trigonal Ti2RuC2N in #164
functional: DFT-r2SCAN
lowest ω_opt(Γ) (< 0 if imaginary): -56.07 cm^-1

NaLi3S2 in P4/nmm
functional: DFT-HSE06
computed band gap Eg: 4.4 eV

cubic W3ZrN4 in #221
functional: DFT-PBEsol
lowest ω_opt(Γ) (< 0 if imaginary): -336.9 cm^-1

monoclinic NiTeO4 in #14
functional: DFT-r2SCAN
modulus of rigidity: 94 GPa
Young modulus: 237 GPa

cubic TlCdYCa in #216
functional: DFT-r2SCAN
ρph(300 K) along the best-conducting direction (r2SCAN): 17.89 μΩ-cm
ρ_max/ρ_min over crystal directions in r2SCAN: 1
ρph(77 K) from Ziman's formula with r2SCAN: 3.71 μΩ-cm
temperature coefficient of the phonon-limited resistivity at 300 K in r2SCAN: 0.345 % per K
Drude mean free time of electrons at 300 K from the r2SCAN functional: 15.9 fs
Drude plasma frequency calculated with r2SCAN: 4.15 eV

trigonal Mo2Ta in #164
functional: DFT-r2SCAN
electrical resistivity at 300 K: 5 μΩ-cm

NiAs-type cobalt monoselenide
functional: DFT-r2SCAN
max. atomic moment: 1.54 Bohr magnetons
saturation magnetization: 0.53 T
magnitude of the spin polarisation of the Fermi-level density of states: 6 %
energy advantage of parallel spin alignment over the best alternative arrangement: 12 meV per magnetic atom

BaNbO3F in Cmc21
functional: DFT-r2SCAN
electronic contribution to the dielectric constant from r2SCAN: 3.80

tetragonal Pb2TmNa in #123
functional: PET-OMat, quasi-harmonic to first order (on a structure that the potential relaxed and DFT didn't)
direction-averaged linear CTE at 300 K (MLIP): 14.1 ppm/°C
lattice thermal expansion coefficient (1/a)(da/dT) at 300 K with an ML potential: 36.2 ppm/°C
MLIP-predicted axial thermal expansion coefficient αb at 300 K: 36.2 ppm/°C
thermal expansion coefficient along the c axis at 300 K from a machine-learned potential: -29.9 ppm/°C

monoclinic ordered HfSTe0.5Se0.5 in #8, periodic 1/1 multilayer
functional: DFT-HSE06
computed band gap Eg: 0.3 eV

rock-salt SrS in Fm-3m
functional: LAK
directional harmonic mean hole mass ⟨1/mh*⟩⁻¹: 0.607 m_0

trigonal TlCs2Br3 in #164
functional: DFT-PBE
magnetization M: 0.0 μ_B/atom